Computed values

According to PET-OMat-S+D3(BJ) (machine-learned potential), CuHg2InS4 (Cm) has a unit cell volume (16 atoms) of 372.3 Å³.
At the r2SCAN meta-GGA level, NaSnF2Br (P21/m) shows a unit cell volume (10 atoms) of 205.5 Å³.